Calculated properties

## AgAlS₂(101) [I4̄2d]/MgSiAs₂(101) [I4̄2d] heterointerface, lattice match 2
r2SCAN+rVV10 results
remark: this method missed its lab check
valence band offset (AgAlS₂ relative to MgSiAs₂): -0.32 eV
conduction band offset (AgAlS₂ relative to MgSiAs₂): 0.76 eV

## KCuO₂(010) [Cmcm]/CuInSe₂(110) [I4̄2d] heterointerface
r2SCAN+rVV10 with HSE06 band edges results
valence band offset (KCuO₂ relative to CuInSe₂): 0.00 eV
conduction band offset (KCuO₂ relative to CuInSe₂): 2.20 eV

## Ba₂HfS₄(001) [I4/mmm]/Sc₂O₃(100) [Ia3̄] heterointerface
r2SCAN+rVV10 with HSE06 band edges results
valence band offset (Ba₂HfS₄ relative to Sc₂O₃): 1.83 eV
conduction band offset (Ba₂HfS₄ relative to Sc₂O₃): -2.23 eV

## RbTbSe₂(101̄4) [R3̄m]/ZrO₂(110) [P2₁/c] heterointerface
r2SCAN+rVV10 with HSE06 band edges results
remark: 4f levels left out
valence band offset (RbTbSe₂ relative to ZrO₂): 2.14 eV
conduction band offset (RbTbSe₂ relative to ZrO₂): -0.52 eV

## SnSe(010) [Cmcm]/MgB₄(001) [Pnma] heterointerface
r2SCAN+rVV10 with HSE06 band edges results
valence band offset (SnSe relative to MgB₄): -0.30 eV
conduction band offset (SnSe relative to MgB₄): -0.49 eV

## CdAs₂O₆(101̄2) [P3̄1m]/Rb₂TeCl₆(100) [Fm3̄m] heterointerface, lattice match 2
r2SCAN+rVV10 with HSE06 band edges results
valence band offset (CdAs₂O₆ relative to Rb₂TeCl₆): -2.73 eV
conduction band offset (CdAs₂O₆ relative to Rb₂TeCl₆): -1.59 eV

## Zr₃GeO₈(001) [I4̄2m]/PtS(101) [P4₂/mmc] heterointerface
r2SCAN+rVV10 with HSE06 band edges results
valence band offset (Zr₃GeO₈ relative to PtS): -3.14 eV
conduction band offset (Zr₃GeO₈ relative to PtS): 1.01 eV

## Si(100) [Fd3̄m]/Bi₂OS₂(001) [P4/nmm] heterointerface
r2SCAN+rVV10 with HSE06 band edges results
valence band offset (Si relative to Bi₂OS₂): 0.811 eV
conduction band offset (Si relative to Bi₂OS₂): 0.988 eV

## BaSnO₃(110) [Pm3̄m]/SnO₂(100) [P4₂/mnm] heterointerface
r2SCAN+rVV10 with HSE06 band edges results
valence band offset (BaSnO₃ relative to SnO₂): 0.162 eV
conduction band offset (BaSnO₃ relative to SnO₂): -0.106 eV

## Si₃N₄(101̄0) [P31c]/KAuO₂(001) [Pmmm] heterointerface
r2SCAN+rVV10 with HSE06 band edges results
valence band offset (Si₃N₄ relative to KAuO₂): 0.141 eV
conduction band offset (Si₃N₄ relative to KAuO₂): 3.38 eV

## F-43m ZnS(110) on R-3m Bi2Te2Se(0001)
r2SCAN+rVV10 with HSE06 band edges results
valence band offset (ZnS relative to Bi₂Te₂Se): -1.11 eV

## Dy₂O₃(110) [Ia3̄]/GaSb(110) [F4̄3m] heterointerface
r2SCAN+rVV10 with HSE06 band edges results
remark: 4f levels left out
valence band offset (Dy₂O₃ relative to GaSb): -2.63 eV
conduction band offset (Dy₂O₃ relative to GaSb): 2.25 eV

## InGaAs₂(100) [P4̄m2] [zincblende (110)]/Rb₂CaH₄(001) [I4/mmm] heterointerface
r2SCAN+rVV10 with HSE06 band edges results
valence band offset (InGaAs₂ relative to Rb₂CaH₄): 2.15 eV
conduction band offset (InGaAs₂ relative to Rb₂CaH₄): -1.71 eV

## I4/mmm La2O2Te(103) on F-43m CdS(110)
r2SCAN+rVV10 with HSE06 band edges results
valence band offset (La₂O₂Te relative to CdS): 1.10 eV
conduction band offset (La₂O₂Te relative to CdS): 1.61 eV

## BAs(110) [F4̄3m]/AgInSe₂(110) [I4̄2d] heterointerface
r2SCAN+rVV10 with HSE06 band edges results
valence band offset (BAs relative to AgInSe₂): 0.592 eV
conduction band offset (BAs relative to AgInSe₂): 1.46 eV

## Cu₃VS₄(100) [P4̄3m]/SrO(100) [Fm3̄m] heterointerface
r2SCAN+rVV10 with HSE06 band edges results
valence band offset (Cu₃VS₄ relative to SrO): 0.443 eV
conduction band offset (Cu₃VS₄ relative to SrO): -2.33 eV

## CdZnTe₂(001) [P4̄m2] [zincblende (100)]/ZnTe(100) [F4̄3m] heterointerface, lattice match 2
HSE06 results
remark: not checked against measurements
valence band offset (CdZnTe₂ relative to ZnTe): -0.03 eV
conduction band offset (CdZnTe₂ relative to ZnTe): -0.53 eV

## Ga₂Se₃(010) [Cc]/BaF₂(110) [Fm3̄m] heterointerface
r2SCAN+rVV10 with HSE06 band edges results
valence band offset (Ga₂Se₃ relative to BaF₂): 3.85 eV
conduction band offset (Ga₂Se₃ relative to BaF₂): -2.93 eV

## AlSb(111)B [F4̄3m]/InP(111)A [F4̄3m] heterointerface, lattice match 3
r2SCAN+rVV10 with HSE06 band edges results
valence band offset (AlSb relative to InP): 0.749 eV
conduction band offset (AlSb relative to InP): 0.922 eV

## F-43m CdS(110) on I-42d CuGaTe2(110)
HSE06 results
valence band offset (CdS relative to CuGaTe₂): -1.71 eV

## P3121 Te(10-10) on P4/nmm LaSF(001)
r2SCAN+rVV10 with HSE06 band edges results
valence band offset (Te relative to LaSF): 2.23 eV
conduction band offset (Te relative to LaSF): 0.289 eV

## LaSb₅O₁₂(101̄4) [R3̄m]/GeTe(112̄0) [R3m] heterointerface
r2SCAN+rVV10 with HSE06 band edges results
valence band offset (LaSb₅O₁₂ relative to GeTe): -3.55 eV
conduction band offset (LaSb₅O₁₂ relative to GeTe): 0.45 eV

## Fm-3m CrN(100) on F-43m InP(100)
r2SCAN+rVV10 with HSE06 band edges results
valence band offset (CrN relative to InP): -0.04 eV
conduction band offset (CrN relative to InP): 0.19 eV

## Fd-3m Y2Ti2O7(110) on Fm-3m RbH(110)
r2SCAN+rVV10 with HSE06 band edges results
valence band offset (Y₂Ti₂O₇ relative to RbH): -2.87 eV
conduction band offset (Y₂Ti₂O₇ relative to RbH): -2.27 eV

## P21/c La2SiO5(010) on I4/mmm Ca4P2O(001), fit 2
r2SCAN+rVV10 with HSE06 band edges results
valence band offset (La₂SiO₅ relative to Ca₄P₂O): -3.73 eV
conduction band offset (La₂SiO₅ relative to Ca₄P₂O): 0.477 eV

## AlAs(110) [F4̄3m]/CuBr(110) [F4̄3m] heterointerface
r2SCAN+rVV10 with HSE06 band edges results
valence band offset (AlAs relative to CuBr): 0.434 eV
conduction band offset (AlAs relative to CuBr): 0.227 eV

## LiO(0001) [P6₃/mmc]/BaCO₃(001) [Pnma] heterointerface
r2SCAN+rVV10 with HSE06 band edges results
valence band offset (LiO relative to BaCO₃): 1.38 eV
conduction band offset (LiO relative to BaCO₃): -0.525 eV

## VFeSb(110) [F4̄3m]/BaSnO₃(110) [Pm3̄m] heterointerface
r2SCAN+rVV10 with HSE06 band edges results
valence band offset (VFeSb relative to BaSnO₃): 2.54 eV
conduction band offset (VFeSb relative to BaSnO₃): 1.40 eV

## PbS(110) [Fm3̄m]/CaTiO₃(100) [Pnma] heterointerface
r2SCAN+rVV10 with HSE06 band edges results
valence band offset (PbS relative to CaTiO₃): 2.87 eV
conduction band offset (PbS relative to CaTiO₃): -0.617 eV

## SrAs(101̄0) [P6̄2m]/Te(101̄0) [P3₁21] heterointerface
r2SCAN+rVV10 with HSE06 band edges results
valence band offset (SrAs relative to Te): -0.46 eV
conduction band offset (SrAs relative to Te): -0.30 eV

## C2/c Ta2O5(100) on I4/mmm Sr4P2O(101)
r2SCAN+rVV10 with HSE06 band edges results
valence band offset (Ta₂O₅ relative to Sr₄P₂O): -3.89 eV
conduction band offset (Ta₂O₅ relative to Sr₄P₂O): -1.11 eV

## LaP(100) [Fm3̄m]/PbTiO₃(210) [P4mm] heterointerface
r2SCAN+rVV10 with HSE06 band edges results
valence band offset (LaP relative to PbTiO₃): 2.20 eV
conduction band offset (LaP relative to PbTiO₃): -0.59 eV